Calculated properties

Task: estimate the r2SCAN with HSE06 band edges result for Sm on Mg's site in Mg2GeO4 in Imma (site 4e at 0 0.25 0.64).
Answer: unpaired electrons outside 4f shells (charge +1) 0.00, unpaired electrons outside 4f shells (charge 0) 1 and unpaired electrons outside 4f shells (charge -1) 0.00

Task: estimate the r2SCAN with HSE06 band edges result for Ho_Li in Li2(OH)I in Pnma.
Answer: unpaired electrons outside 4f shells (charge +2) 0.00, unpaired electrons outside 4f shells (charge +1) 1 and unpaired electrons outside 4f shells (charge -1) 1

Task: estimate the r2SCAN+rVV10 with HSE06 band edges result for Ho on Zn's site in Mg3ZnTe4 in P-43m.
Answer: unpaired electrons outside 4f shells (charge +1) 0.00 and unpaired electrons outside 4f shells (charge 0) 1

Q: What does r2SCAN with HSE06 band edges give for Sm on In's site in InF3 in R-3c?
A: The unpaired electrons outside 4f shells (charge +1) is 1 and the unpaired electrons outside 4f shells (charge 0) is 0.00.